LiBe₂CrO₄ (space group R3̄m) | r²SCAN+U | density: 3.73 g/cm³ | energy above competing phases: 75 meV/atom
vacancy-ordered double perovskite dipotassium hexachloropalladate (space group Fm3̄m) | r2SCAN meta-GGA | density: 2.84 g/cm³ | energy above competing phases: -112 meV/atom | cohesive energy: 2.91 eV/atom
MgNiMn₂F₈ (space group P2) | DFT (PBE) | density: 3.89 g/cm³ | energy above competing phases: 46 meV/atom | cohesive energy: 4.41 eV/atom
Ba(OH)Cl (barium chloride hydroxide) (space group P6₃mc) | r²SCAN+rVV10 | density: 3.65 g/cm³ | cohesive energy: 4.56 eV/atom
MgFe₄Al₈ (space group I4/mmm) | r2SCAN meta-GGA | density: 4.13 g/cm³ | cohesive energy: 4.00 eV/atom | states at Fermi level: 0.425 per eV per atom
ScTi₃S₆ (space group P1) | r2SCAN meta-GGA | density: 3.38 g/cm³ | energy above competing phases: 29 meV/atom | cohesive energy: 5.33 eV/atom | states at Fermi level: 0.34 per eV per atom
Y₂SbAs (space group P6₃/mmc) | r²SCAN+rVV10 | density: 5.71 g/cm³ | energy above competing phases: 48 meV/atom | cohesive energy: 5.21 eV/atom | states at Fermi level: 0.14 per eV per atom
TeO3 (space group R-3c) | r²SCAN+rVV10 | density: 6.42 g/cm³ | energy above competing phases: -74 meV/atom | cohesive energy: 3.78 eV/atom; vs observed: density 5.07 g/cm³
Bi4Ti3O12 (space group Pc) | r2SCAN meta-GGA | density: 7.94 g/cm³ | energy above competing phases: -17 meV/atom | cohesive energy: 5.30 eV/atom; vs observed: Bi4Ti3O12 (orthorhombic, Aea2): density 7.85 g/cm³
Li3SbS3 (space group R3c) | r2SCAN meta-GGA | density: 2.84 g/cm³ | energy above competing phases: 16 meV/atom | cohesive energy: 3.39 eV/atom
CsPtPS₄ (space group I4/mcm) | DFT (PBE) | density: 3.33 g/cm³ | energy above competing phases: -25 meV/atom | cohesive energy: 3.81 eV/atom
Ag2Ta3TeS6 (space group Amm2) | r2SCAN meta-GGA | density: 7.61 g/cm³ | energy above competing phases: -3 meV/atom | cohesive energy: 5.07 eV/atom | states at Fermi level: 0.29 per eV per atom
LiTiPd2 (space group I4/mmm) | r2SCAN meta-GGA | density: 7.79 g/cm³ | cohesive energy: 4.14 eV/atom | states at Fermi level: 0.549 per eV per atom
BaPr₂NiO₅ (space group Immm) | r²SCAN+U | density: 6.78 g/cm³ | energy above competing phases: -20 meV/atom
Ta₃Nb₃Te₈ (space group P6̄) | r²SCAN+rVV10 | density: 8.46 g/cm³ | energy above competing phases: 25 meV/atom | cohesive energy: 5.12 eV/atom | states at Fermi level: 0.44 per eV per atom
LaRu₄Be₄ (space group P4₂/n) | r2SCAN meta-GGA | density: 7.62 g/cm³ | cohesive energy: 5.08 eV/atom | states at Fermi level: 0.73 per eV per atom